Simulation summary

According to r2SCAN+rVV10+SOC, the mercury lead chloride HgPb2Cl4 [C2/m, No. 12] has a volume of the conventional unit cell (Z = 2) of 466.4 Å³ and a volume per atom of 33.31 Å³.

At the MACE-MPA-0 (machine-learned potential) level, Ca2HfPbO6 [P4/mmm] shows a volume of the conventional unit cell of 144.8 Å³, a number of formula units Z of 1 and a volume per atom of 14.48 Å³.

According to PBE0, δ-hafnium(III) nitride has a volume of the conventional unit cell (8 atoms) of 92.40 Å³ and a volume per atom of 11.55 Å³.

According to r²SCAN, GaAl3Pt2Sr2Si2 [C2, No. 5] has a volume of the conventional unit cell of 392.8 Å³ and a number of formula units Z of 2.

At the HSEsol level, BaInSi2Ge [Imm2] shows a volume of the conventional unit cell of 236.1 Å³, a number of atoms in the cell of 10 and a volume per atom of 23.61 Å³.

According to r2SCAN+U, the cobalt tin tantalum oxide CoSnTa2O8 [C2/c, No. 15] has a volume of the conventional unit cell (48 atoms) of 550.1 Å³.

At the HSE12 level, the tantalum nickel boride TaNi2B4 [Immm, No. 71] shows a volume of the conventional unit cell (Z = 2) of 118.9 Å³.

According to BEEF-vdW, the tantalum niobium selenide Ta3NbSe8 [R-3m, No. 166] has a volume of the conventional unit cell (hexagonal axes, 36 atoms) of 871.2 Å³.

According to PBEsol, La4Ni4Fe3RuAl8 [I-42m] has a volume of the conventional unit cell (Z = 2) of 694.9 Å³ and a volume per atom of 17.37 Å³.

According to r²SCAN, SmCoC2 [Cc] has a volume of the conventional unit cell of 200.0 Å³, a number of atoms in the cell of 16 and a volume per atom of 12.50 Å³.

According to PBE, the zirconium tungsten oxide ZrWO5 [Amm2, No. 38] has a volume of the conventional unit cell (14 atoms) of 202.5 Å³ and a volume per atom of 14.46 Å³.

According to PBE, B1 lithium chloride has a volume of the conventional unit cell (Z = 4) of 137.4 Å³ and a volume per atom of 17.18 Å³.